According to r2SCAN meta-GGA, a random alloy of Cr0.5Mn0.5As [P63/mmc] has a mixing enthalpy of -0.4 meV/atom, an enthalpic interaction parameter of -0.003 eV per shared site, a net spin magnetic moment per atom of 1.70 μB per atom, a ρ of 6.17 g cm⁻³ and a relative volume deviation from Vegard's law of 1.5 %.
At the r2SCAN meta-GGA level, a randomly substituted solid solution of Sc0.875Y0.125VO4 [I4_1/amd, tetragonal] shows a mixing enthalpy of 4.0 meV/atom, an enthalpic interaction parameter of 0.217 eV per shared site, a ρ of 3.84 g cm⁻³ and a relative volume deviation from Vegard's law of 0.0 %.
At the r²SCAN+U level, a random alloy of Y0.625Ca0.375TiO3 [Pnma] shows a mixing enthalpy of -1.2 meV/atom, an enthalpic interaction parameter of -0.025 eV per shared site, a net spin magnetic moment per atom of 0.12 μB per atom, a ρ of 4.82 g cm⁻³ and a relative volume deviation from Vegard's law of 0.2 %.